First-principles data

Within DFT (r2SCAN), alpha-SbO2 (remark: signs depend on the cell's orientation) is found to have a Pockels tensor component r51 (electronic part) of -0.25 pm/V, a Pockels tensor component r23 (electronic part) of 0.02 pm/V, a Pockels tensor component r33 (electronic part) of -0.09 pm/V, a Pockels tensor component r42 (electronic part) of 0.02 pm/V and a Pockels tensor component r13 (electronic part) of -0.25 pm/V.